DFT results

[r2SCAN+rVV10] GeAs2Te4 in R-3m, no. 166: ρ_calc = 6.74 g/cm3, energy above the lowest-energy combination of other phases = 168 meV atom⁻¹, cohesive energy per atom = 2.74 eV atom⁻¹, electronic density of states at the Fermi level N(E_F) = 0.40 per eV per atom [experimental value: density 6.26 g/cm³ (trigonal, X-ray density)]